Computed values

Y2O2Te (yttrium oxytelluride) [I4/mmm] by r2SCAN, harmonic -> frequency of the lowest-lying optic mode at the Brillouin-zone centre (r²SCAN, imaginary taken as negative) 66 cm^-1, ω_max(Γ) (r2SCAN, no LO-TO splitting) 516 cm^-1, lowest r2SCAN phonon frequency at zone-boundary points q = G/2 (negative if imaginary) -37 cm^-1, largest imaginary phonon frequency (r2SCAN, given as negative, 0 if none) -37 cm^-1, r²SCAN maximum phonon frequency ω_max 594 cm^-1
alpha-zirconium [P6_3/mmc], at p = 3 GPa by PET-OMAD-S (machine-learned potential) -> bulk elastic modulus 97 GPa; vs experimental value: Zr (hexagonal, P63/mmc) at ambient pressure: bulk modulus = 91 GPa
CuGaSe2:Be (N_Be = 10^19 cm⁻³, T_growth = 490 °C, anion share = 1, Cu share = 1) by VASP (PBEsol with hybrid band edges) (remark: in holes, at the solubility limit) -> log₁₀(doping limit/cm⁻³) 16.93
WNa4O5 [P-1] by PBE -> ρ 4.75 g/cm^3, energy relative to competing phases -93 meV per atom
Ni2KF6 [Fm-3m] by r²SCAN -> ρ 3.92 g/cm^3, energy relative to competing phases 57 meV per atom, cohesive energy per atom 4.03 eV per atom, density of states at the Fermi level 0.14 per eV per atom
RbBe2(BO3)F2 [R32] by r2SCAN+rVV10 -> magnetization M 0.0 μ_B/atom
Mg2HgF6 [P-31m] by r²SCAN -> magnetization M 0.0 μ_B/atom
Zn2BaSi2 [I4/mmm] by optB88-vdW -> near-Fermi-level density of states (DOS, window half-width ≈ 0.2 eV) 0.201 states/eV per atom
CuKSe [P6_3/mmc] by r²SCAN -> effective mass of electrons 0.14 mₑ
LaRhS3 [Cmcm] by DD-r2SCANH with spin-orbit coupling -> DD-r²SCANH direct–fundamental gap difference Eg,dir − Eg 0.00 eV
LiSi (lithium monosilicide) [Cmcm] by r²SCAN -> magnetization M 0.0 μ_B/atom
BeCo2O4 [P63mc] by r²SCAN -> bulk elastic modulus 249 GPa